Calculated properties

Formula, Symmetry, System, Functional, Remark, Result
CsGdSeS, P2/m, 1 + 1 superlattice, PBEsol, -, heat of formation -1.82 eV/atom
monoclinic Ba₃MnSb₂O₉, C2/c, temp. 300 K, r2SCAN+U, -, phonon frequency below which 50% of the heat is carried for a grain size of 100 nm 67 cm⁻¹; phonon frequency below which 90% of the heat is carried for a grain size of 100 nm 355 cm⁻¹
Ag5Cr2Cl12, C2/m, -, r2SCAN+U, -, Ag 4d orbital occupancy per atom 9.8; E_F-referenced center of mass of the occupied Ag 4d partial DOS -2.65 eV; Cr 3d orbital occupancy per atom 4.4; E_F-referenced center of mass of the occupied Cr 3d partial DOS -3.55 eV; Cl 3p orbital occupancy per atom 5.5; E_F-referenced center of mass of the occupied Cl 3p partial DOS -3.35 eV
trigonal Rb₃AgMn₂Cl₉, P3̄m1, -, r2SCAN+U+rVV10, -, magnetization 0.28 T; DOS spin polarization at E_F 100 %
monoclinic barium bismuthate, C2/m, -, r2SCAN, -, computed band gap 0.29 eV
AgInSeS, Cc, -, r2SCAN+rVV10, -, bulk modulus 51.1 GPa
gamma-indium(III) selenide, P6₁, -, r2SCAN and r2SCAN+rVV10, signs depend on the cell's orientation, electronic contribution to the electro-optic coefficient r33 1.85 pm/V; electronic contribution to the electro-optic coefficient r13 -0.54 pm/V; electronic contribution to the electro-optic coefficient r51 -0.55 pm/V; electronic contribution to the electro-optic coefficient r41 0.00 pm/V
NdSb2O4Cl, P4/mmm, -, PBEsol+SOC, -, net magnetic moment μ 0.36 μ_B/atom